Computed values

Q: What does r2SCAN give for intermetallic LaAuSn (Pnma)?
A: The unit-cell volume (12 atoms) is 310.2 Å³.